First-principles data

Task: estimate the SCAN result for ytterbium hexaboride in Pm-3m.
Answer: conventional cell volume 68.74 Å³ and number of atoms in the cell 7

Task: estimate the r²SCAN result for YInC3N6 in Cm.
Answer: conventional cell volume 270.3 Å³ and number of atoms in the cell 22

Task: estimate the r²SCAN result for the Hf-Zr-Ti-Zn compound Hf2Zr3Ti5Zn10 in I4mm.
Answer: conventional cell volume (40 atoms) 666.5 Å³

Q: What does PBEsol give for BaPbHgO2I2 in Cm?
A: The conventional cell volume is 373.7 Å³ and the number of atoms in the cell is 14.

Q: What does r²SCAN give for ZrIrH6 (zirconium iridium hydride) in F-43m?
A: The conventional cell volume (Z = 4) is 278.7 Å³.

Q: What does optB86b-vdW give for bismuth sulfide chloride in Pnma?
A: The conventional cell volume (Z = 4) is 321.1 Å³.

Q: What does r²SCAN+D3(BJ)-ATM give for CuAg3O2 in R-3m?
A: The conventional cell volume (hexagonal axes) is 294.7 Å³ and the number of formula units Z is 3.

Q: What does r²SCAN give for AgSb2Sn in P4mm?
A: The conventional cell volume (4 atoms) is 98.35 Å³.

Q: What does PBEsol give for zinc-blende CdS in F-43m?
A: The conventional cell volume (Z = 4) is 196.8 Å³ and the volume per atom is 24.60 Å³.

Task: estimate the r²SCAN+rVV10 result for the Ir-Ni-Cu-Al compound IrNiCuAl3 in P4mm.
Answer: conventional cell volume (Z = 1) 75.63 Å³ and volume per atom 12.60 Å³

Q: What does PBE give for the Ho-Co-Ga compound Ho8CoGa3 in P6_3mc?
A: The conventional cell volume (Z = 2) is 593.0 Å³.

Q: What does r²SCAN give for LiMo2N3 in P63/mmc?
A: The conventional cell volume (12 atoms) is 114.8 Å³ and the volume per atom is 9.570 Å³.

Task: estimate the LDA result for aluminum antimonide in F-43m.
Answer: conventional cell volume 227.7 Å³ and number of formula units Z 4

Task: estimate the r²SCAN+SOC result for the Pt-Au-Cu-In compound PtAuCuIn in I-4m2.
Answer: conventional cell volume (8 atoms) 127.9 Å³ and volume per atom 15.99 Å³

Q: What does PBEsol give for K2Na3Cl5 (potassium sodium chloride) in I4/mmm?
A: The conventional cell volume is 514.4 Å³ and the number of formula units Z is 2.

Q: What does r²SCAN give for LiSrSbS3 in P2_1/c?
A: The conventional cell volume (24 atoms) is 593.3 Å³.

Q: What does r²SCAN+rVV10 give for ZrSnSe2Te2 in P3m1?
A: The conventional cell volume is 173.5 Å³, the number of formula units Z is 1 and the volume per atom is 28.92 Å³.

Task: estimate the r²SCAN result for AuSbSe in C2/m.
Answer: conventional cell volume (12 atoms) 310.8 Å³ and volume per atom 25.90 Å³

Task: estimate the vdW-DF-cx result for willemite-II silicon nitride in I-43d.
Answer: conventional cell volume 273.0 Å³ and number of formula units Z 4

Task: estimate the r²SCAN result for A15 Mo3Ge.
Answer: conventional cell volume (8 atoms) 120.0 Å³ and volume per atom 15.00 Å³

Q: What does PET-OMat-S (machine-learned potential) give for the La-Ni-Ag compound LaNi4Ag in F-43m?
A: The conventional cell volume (Z = 4) is 361.6 Å³ and the volume per atom is 15.07 Å³.

Q: What does PET-OMat-S+D3(BJ) (machine-learned potential) give for Li2TaNbO6 in R3?
A: The conventional cell volume (hexagonal axes) is 318.8 Å³, the number of atoms in the cell is 30 and the volume per atom is 10.63 Å³.

Q: What does PBEsol give for Pt4Ni4GeSi7 in Pm?
A: The conventional cell volume is 217.9 Å³, the number of formula units Z is 1 and the volume per atom is 13.62 Å³.

Task: estimate the PBEsol result for Cd5ZnP2BiAs in Amm2.
Answer: conventional cell volume (Z = 2) 493.8 Å³ and volume per atom 24.69 Å³

Task: estimate the PBEsol result for Sr4Zn3Si (strontium zinc silicide) in Pmm2.
Answer: conventional cell volume 235.8 Å³, number of atoms in the cell 8 and volume per atom 29.47 Å³

Q: What does r²SCAN give for Nb25S48 (niobium sulfide) in Cm?
A: The conventional cell volume (Z = 2) is 2926 Å³.

Q: What does HSE06 give for MgZn3SeTe3 in P3m1?
A: The conventional cell volume is 228.6 Å³, the number of atoms in the cell is 8 and the volume per atom is 28.57 Å³.

Task: estimate the r²SCAN+rVV10 result for SrSiAs2 in C2/c.
Answer: conventional cell volume 1613 Å³ and number of atoms in the cell 64

Task: estimate the HSE06 result for Ag6BiSb (silver bismuth antimonide) in Pmm2.
Answer: conventional cell volume (Z = 1) 161.6 Å³

Task: estimate the r²SCAN result for V4Cr2Ga in R-3m.
Answer: conventional cell volume (hexagonal axes) 284.1 Å³, number of formula units Z 3 and volume per atom 13.53 Å³

Task: estimate the LDA result for the Y-Zr-Cu-Al compound YZrCu2Al2 in P-6m2.
Answer: conventional cell volume (6 atoms) 104.4 Å³ and volume per atom 17.40 Å³

Q: What does rev-vdW-DF2 give for disodium tellurite in Pma2?
A: The conventional cell volume is 191.1 Å³ and the number of formula units Z is 2.